{"compound": "Ti3Al2MgO10", "space_group": "#38", "method": "DFT (r2SCAN)", "cell volume (Z = 2) [Å³]": 344.3, "volume per atom [Å³]": 10.76}
{"compound": "RuTaGe", "space_group": "#187", "method": "SG4", "cell volume [Å³]": 45.22, "number of formula units Z": 1, "volume per atom [Å³]": 15.07}